1. MgGeSb$_2$ [I$\bar{4}$2d], Vac$_{Ge}$ center, growth conditions giving the lowest defect formation energy: r2SCAN+rVV10 with HSE06 band edges (remark: further charges may be stable) formation energy with the Fermi level at midgap 1.31 eV
2. GeSi$_2$As$_3$ [C2/m], O$_{As}$ center, 4i site, fractional coordinates 0.33, 0, 0.33, growth regime where this defect forms most readily: r2SCAN+rVV10 with HSE06 band edges formation energy with the Fermi level at midgap 2.51 eV
3. CaF2 [Pnma], interstitial Li, in the growth that favours it most: r2SCAN with HSE06 band edges (remark: further charges may be stable) formation energy with the Fermi level at midgap -0.84 eV
4. MgIn$_2$S$_4$ [Fd$\bar{3}$m], S$_{In}$ center, growth conditions giving the lowest defect formation energy: r2SCAN with HSE06 band edges (remark: further charges may be stable) formation energy with the Fermi level at midgap 2.41 eV
5. PdGeO$_4$ [C2/m], Ge$_{Pd}$ center, Δμ from equilibrium with the host's decomposition products: r2SCAN+rVV10 with HSE06 band edges formation energy with the Fermi level at midgap 0.54 eV
6. PdSe$_2$ [P2$_1$/c], O$_{Se}$ center, growth conditions giving the lowest defect formation energy: r2SCAN+rVV10 with HSE06 band edges formation energy with the Fermi level at midgap 1.06 eV
7. K2Mg2AsP [P4mm], Mg on K's site, site 1b at 0.5 0.5 0.28, in the growth that favours it most: r2SCAN+rVV10 with HSE06 band edges formation energy with the Fermi level at midgap 1.00 eV
8. Ca$_5$Ga$_2$As$_6$ [Pbam], H$_{i}$ center, growth conditions giving the lowest defect formation energy: r2SCAN with HSE06 band edges (remark: further charges may be stable) formation energy with the Fermi level at midgap 1.32 eV